- Cu6Pt5Pd3Co2 [P1]: DFT-PBEsol (remark: another spin order may be lower) magnetic moment 4.58 μB per formula unit
- monoclinic Ca3SiO5 [Cm]: DFT-r2SCAN magnetic moment 0.00 μB/formula unit
- PuIn3 [P4/mmm]: PBEsol+SOC (remark: not the ground state) magnetic moment per formula unit 0.00 μB
- B20 MnSi: DFT-PBE magnetic moment 0.98 μB per formula unit
- PdCo2SiO4 [Fmm2]: r2SCANh (remark: another spin order may be lower) total spin moment 6.0 μB/formula unit
- Ta2ScN3 [P63/mmc]: DFT-r2SCAN magnetic moment 0.00 μB/formula unit
- FeBi [Cmcm]: rev-vdW-DF2 (remark: not the ground state) total magnetic moment 0.00 μB per formula unit
- WMoCl6 [C2/c]: r2SCAN+rVV10 magnetic moment per formula unit 0.00 μB